CsSnAs (No. 186) by r²SCAN => theoretical Eg^dir 0.57 eV
CuNi2O4 (Fd-3m) by r²SCAN => net spin moment 0.14 μ_B/atom
La5Ru3In2 (No. 199) by r²SCAN => interband contribution to ε2 at 3 eV 16, interband contribution to ε2 at 5 eV 7.5
TbMn6Ge6 (P6/mmm) by r²SCAN => elastic shear modulus 96.4 GPa, Young's modulus E 233 GPa, Poisson's ratio σ 0.21, ρ 8.09 g/cm3, B 132 GPa, universal elastic anisotropy index 0.12
NbNiTe5 (No. 63), ultrathin sheet, 2-layer by rVV10 => cleaving energy 0.47 J m⁻²
AgCdZnAlS4 (1 0 5) surface (No. 82) by r²SCAN+rVV10 => surface formation energy 0.76 J m⁻²
Rb2TaPd3S6 (No. 69) by r²SCAN => resistivity–mean free path product along the worst axis 232 ×10⁻¹⁶ Ω m²
InSb (No. 136) by r²SCAN+rVV10 => normalized first moment of the occupied Sb 5p projected density of states about the VBM -2.43 eV
Ga2AlBAs4 (No. 111) by DFT-LDA => theoretical direct band gap 0.991 eV
Na5VO4F2 (No. 38) by r²SCAN => energy above hull (E_hull) 25 meV/atom, cohesion energy 4.45 eV per atom, ρ 2.73 g/cm3
GaSb/AlAsSb (75% Sb) heterostructure, (001) orientation, at the in-plane lattice constant of GaSb by HSE06 + spin-orbit coupling => barrier height for holes going from GaSb to AlAs0.25Sb0.75 0.542 eV, theoretical Eg(GaSb) 0.589 eV, theoretical Eg(AlAs0.25Sb0.75) 1.38 eV
La2Pd3Si (No. 69) by r²SCAN => resistivity–mean free path product along the worst axis 38.2 ×10⁻¹⁶ Ω m²